Simulation summary

Rb2KPdCl5F (Cm) by r2SCAN → mean distance from F to its nearest neighbour 2.004 Å, mean distance from Cl to its nearest neighbour 2.435 Å